First-principles data

AgHfNbO₅ (space group C2/c, #15) by HISS -> volume of the unit cell 501.6 Å³, number of atoms in the cell 32, volume per atom 15.67 Å³
Sc4YAlN6 (space group C2) by PET-OMAD-S (machine-learned potential) -> unit cell volume 270.6 Å³, number of atoms in the cell 24
La2WMoN6 (space group Pmm2) by SCAN -> cell volume V 136.0 Å³, number of formula units Z 1
MnGa4 (space group Im-3m) by SevenNet-0 (machine-learned potential) (remark: not the ground state) -> unit-cell volume (10 atoms) 176.0 Å³, volume per atom 17.60 Å³
Sn5GeSi2 (space group I-42m) by GFN1-xTB (tight binding) -> unit cell volume (16 atoms) 466.1 Å³, volume per atom 29.13 Å³
CaLa₄Te₅ (space group I4/mmm, #139) by r²SCAN+rVV10 -> conventional cell volume (20 atoms) 668.0 Å³, volume per atom 33.40 Å³
Cs2MgI2Cl2 (space group I4/mmm) by DFT-LDA -> unit cell volume (14 atoms) 470.2 Å³
La₃YIn₂Se₃S₃ (space group Cm, #8) by r²SCAN -> unit cell volume 661.9 Å³, number of formula units Z 2
CsCaYCl₆ (space group F4̄3m, #216) by GGA-PBE -> unit-cell volume (36 atoms) 1254 Å³, volume per atom 34.84 Å³
ilmenite-type MgSnO₃ (space group R3̄, #148) by BLYP -> unit-cell volume (hexagonal axes, 30 atoms) 370.5 Å³
Cd₂Sn₂GeO₈ (space group C2/m, #12) by MACE-MPA-0 (machine-learned potential) -> cell volume V 370.7 Å³, number of formula units Z 2, volume per atom 14.26 Å³
HgSnBiAs (space group I2₁2₁2₁, #24) by OFR2 -> volume of the unit cell 519.6 Å³, number of formula units Z 4
CaCr₂HfO₆ (space group R3, #146) by r²SCAN+U -> volume of the conventional unit cell (hexagonal axes) 332.4 Å³, number of formula units Z 3, volume per atom 11.08 Å³
Mg₂TiSiN₄ (space group Pmn2₁, #31) by r²SCAN -> unit cell volume 183.5 Å³, number of formula units Z 2
Ra₂MgPoO₆ (space group Fm3̄m, #225) by r²SCAN -> unit cell volume (Z = 4) 597.6 Å³
SrAgIrGe₂ (space group I4̄m2, #119) by WC -> volume of the conventional unit cell 198.2 Å³, number of formula units Z 2
HgCdSeTe (space group Pmm2, #25) by PBE+D3(BJ) -> volume of the unit cell 127.0 Å³, number of atoms in the cell 4
C₂₀H₁₄ (space group P2₁, #4) by r²SCAN+rVV10 -> volume of the conventional unit cell 641.2 Å³, number of formula units Z 2
Ti2RuCu (space group P4/mmm) by r²SCAN -> unit cell volume (4 atoms) 57.28 Å³, volume per atom 14.32 Å³
BiO₂ (space group C2/c, #15) by r²SCAN+D4 -> unit cell volume (24 atoms) 337.9 Å³
ScMg₂Zr (space group P4mm, #99) by r²SCAN -> volume of the conventional unit cell 92.60 Å³, number of formula units Z 1, volume per atom 23.15 Å³
Nb₂Pd₂Pt (space group Immm, #71) by r²SCAN -> unit-cell volume 158.5 Å³, number of atoms in the cell 10
B4SbAs3 (space group P-43m) by GGA-PBE -> volume of the conventional unit cell (Z = 1) 120.4 Å³
Ge₃SiO₈ (space group C2, #5) by r²SCAN -> unit cell volume 348.5 Å³, number of formula units Z 2